Task: estimate the r2SCAN+U result for ZnNi4O5 (Immm, #71).
Answer: energy above hull (E_hull) 24 meV atom⁻¹ and density 6.82 g/cc